r²SCAN+rVV10 shifted to the HSE06 gap predicts that C₄H₆N₄O₄ in P-1 has an onset of direct absorption at 1 per μm of 4.18 eV, a calculated onset above band gap of 0.03 eV, an onset of direct absorption at 10 per μm of 4.22 eV, a direct absorption at 589 nm of 0.00 per μm and an efficiency of an ideal solar cell 0.5 μm thick by direct absorption of 0.0 %.
r²SCAN shifted to the HSE06 gap gives K₃LaTe₂O₉ in P6₃/mmc an onset of direct absorption at 1 per μm of 5.72 eV, a calculated onset above band gap of 0.97 eV, an onset of direct absorption at 10 per μm of 6.08 eV, a direct absorption at 589 nm of 0.00 per μm and an efficiency of an ideal solar cell 0.5 μm thick by direct absorption of 0.0 %.
r²SCAN+rVV10 shifted to the HSE06 gap gives C₁₈H₁₆CoN₁₄O₂ in P-1 an onset of direct absorption at 1 per μm of 4.77 eV, a calculated onset above band gap of 0.92 eV, an onset of direct absorption at 10 per μm of 5.14 eV, a direct absorption at 589 nm of 0.00 per μm and an efficiency of an ideal solar cell 0.5 μm thick by direct absorption of 0.0 %.
r²SCAN+rVV10 shifted to the HSE06 gap predicts that Rb3SiTe3 in C2/m has an onset of direct absorption at 1 per μm of 2.89 eV, a calculated onset above band gap of 0.33 eV, an onset of direct absorption at 10 per μm of 3.20 eV, a direct absorption at 589 nm of 0.00 per μm and an efficiency of an ideal solar cell 0.5 μm thick by direct absorption of 5.3 %.